| Formula | Space group | System | Method | Remark | Result | experiment |
|---|---|---|---|---|---|---|
| Pm2TbIn3Se6 | C2/m | - | r²SCAN+rVV10 | - | electron effective mass m* 0.67 mₑ | - |
| Na4Pt3TiO8 | C2/m | vacancy on the O sublattice (V_O), site 8j at 0.04 0.26 0.32, in the growth that favours it most | r²SCAN with HSE06 band edges | further charges may be stable | energy of formation for net charge 0 with the electron chemical potential at the VBM 1.55 eV | - |
| BaLaHf2O5 | P4/mmm | - | GGA-PBEsol | - | softest optical mode frequency at q = 0 (negative if unstable) 72.82 cm^-1; basal-plane resistivity due to electron-phonon scattering at 300 K 59.73 μΩ cm; c-axis resistivity due to electron-phonon scattering at 300 K 341.1 μΩ cm; electron mean free path (EMFP) at 300 K 4.699 nm | - |
| YPt4Cu | F-43m | - | r2SCAN meta-GGA | - | mean atoms-in-molecules (AIM) charge on Y 1.88 e; mean atoms-in-molecules (AIM) charge on Pt -0.53 e; mean atoms-in-molecules (AIM) charge on Cu 0.24 e | - |
| Ti3TaIn2 | P4/mmm | at 5 GPa | r2SCAN meta-GGA | - | softest optical mode frequency at q = 0 (negative if unstable) 101.6 cm^-1 | - |
| MoSiGe | P3212 | - | PET-MAD-S 1.6 (machine-learned potential) | - | average volume per atom 14 A^3/atom | - |
| NaCuCdSe2 | P2/c | - | r2SCAN meta-GGA | - | m*_DOS (electrons) 0.34 mₑ; effective density of states in the conduction band at 300 K 5.1e+18 cm^-3; ΔE to next CB 0.16 eV; effective mass of a hole (m*_h) 0.88 mₑ; DOS effective mass m*_DOS (holes) 1.2 mₑ; valence band effective density of states N_v at 300 K 3.4e+19 cm^-3 | - |
| Ta2VC2 | C2/m | - | r2SCAN meta-GGA | - | reflectivity (450 nm) 46 %; reflectivity (550 nm) 49 %; reflectivity (633 nm) 50 %; reflectivity (650 nm) 50 % | - |
| rocksalt BaS | - | - | B3LYP | - | formation enthalpy -2.4 eV per atom | formation enthalpy -110 kcal/mol (298 K) |
| CrNi5Pt6 | Immm | - | r2SCAN meta-GGA | - | ρλ along the worst axis 7.47 ×10⁻¹⁶ Ω m²; transport spin polarization P_t 1 % | - |
| Ti2Co2SiGe | Pm | Pm order with 58% unlike pairs | PET-OMat-S (machine-learned potential) | - | formation enthalpy -0.7 eV per atom | - |
| Cs2IrI2Br4 | I4/mmm | - | r²SCAN+rVV10 | - | plasma frequency ω_p 1.22 eV; root-mean-square Fermi velocity 1.91 ×10⁵ m/s; electrical resistivity times electron MFP 66.5 ×10⁻¹⁶ Ω m²; lowest Drude plasma frequency 1.15 eV; largest principal value of ω_p 1.36 eV; product of bulk resistivity and mean free path (ρ_0λ) along the optimal axis 53.2 ×10⁻¹⁶ Ω m² | - |